Simulation summary

## LaRu2P2 (space group No. 139)
PBEsol, quasi-harmonic to first order, at constant pressure, with the electrons' part, if any results
heat capacity at constant pressure at 300 K by PBEsol: 113.5 J/(mol K)